DFT results

r²SCAN+rVV10 with HSE06 band edges run on potassium bismuth sulfide [R-3m, No. 166], K self-interstitial (K_i), in the growth limit that most favours this defect finished: midgap formation energy = 1.75 eV
HSE06 with spin–orbit coupling run on silver scandium titanium sulfide (Ag2Sc2TiS6) [P-31m, No. 162], n-type carriers finished: thermopower at 300 K for a doping level of 1e+18 cm⁻³ = -573 μV/K, thermopower at 300 K for a doping level of 1e+19 cm⁻³ = -376 μV/K, thermopower at 300 K for a doping level of 1e+20 cm⁻³ = -190 μV/K, thermopower at 300 K for a doping level of 1e+21 cm⁻³ = -59 μV/K
DFT (r2SCAN) run on scandium iridium silicide (ScIrSi) [P-62m, No. 189] finished: ratio of absorption cross-section to particle volume for a small sphere suspended in water at wavelengths of 400 to 700 nm = 16 μm²/μm³, ratio of absorption cross-section to particle volume for a small sphere suspended in water at wavelengths of 700 to 1350 nm = 4.2 μm²/μm³
DFT (r2SCAN) run on Ca2Rh3IrGe4 [P-4m2] finished: bulk modulus K = 117 GPa